Q: What does PET-MAD, on structures that it relaxed and DFT didn't give for Sc2Pt3Si5(010) surface (Cmc2_1, no. 36) (remark: on (010), with the saddle 0.24 eV below the gas)?
A: The dissociative adsorption barrier of gas-phase H2S (MLIP, on MLIP-relaxed structures) is 0.00 eV.